First-principles data

CrNi12Ga3 (space group P4/mmm) by DFT-r2SCAN -> Cr–Ni nearest-neighbor distance 2.48 Å, nearest-neighbour Ni–Ni distance 2.48 Å, Ni–Ga nearest-neighbor distance 2.49 Å
ClCsO3 (space group R3m) by DFT-r2SCAN -> Cl–O nearest-neighbor distance 1.49 Å, Cs–O nearest-neighbor distance 3.23 Å
O8PdSn2Sr2 (space group C2/m) by DFT-r2SCAN -> Pd–O nearest-neighbor distance 2.01 Å, Sn–O nearest-neighbor distance 2.04 Å, Sr–O nearest-neighbor distance 2.44 Å
Li4O10V5 (space group P1) by r²SCAN+U -> V–O nearest-neighbor distance 1.75 Å, Li–O nearest-neighbor distance 1.97 Å
Cu3Te4 (space group C2/m) by r²SCAN+rVV10 -> nearest-neighbour Cu–Cu distance 2.51 Å, Cu–Te nearest-neighbor distance 2.54 Å
PtGa (space group P213) by DFT-r2SCAN -> Pt–Ga nearest-neighbor distance 2.60 Å
AgAu2SiTe4 (space group I-42m) by r²SCAN+rVV10 -> Si–Te nearest-neighbor distance 2.55 Å, Au–Te nearest-neighbor distance 2.70 Å, Ag–Te nearest-neighbor distance 2.76 Å
CaMnO3 (space group R-3) by r²SCAN+U -> Mn–O nearest-neighbor distance 1.92 Å, Ca–O nearest-neighbor distance 2.23 Å
F9K4O4PTi2 (space group P2_1/c) by DFT-r2SCAN -> P–O nearest-neighbor distance 1.50 Å, Ti–F nearest-neighbor distance 1.85 Å, K–F nearest-neighbor distance 2.57 Å
Te3Y4 (space group I-43d) by r²SCAN+rVV10 -> Y–Te nearest-neighbor distance 3.04 Å
AgCl6CsHf (space group P-31c) by r²SCAN+rVV10 -> Hf–Cl nearest-neighbor distance 2.46 Å, Ag–Cl nearest-neighbor distance 2.74 Å, Cs–Cl nearest-neighbor distance 3.42 Å
F4InO2 (space group C2/m) by r²SCAN+rVV10 -> nearest-neighbour O–O distance 1.14 Å, In–F nearest-neighbor distance 2.18 Å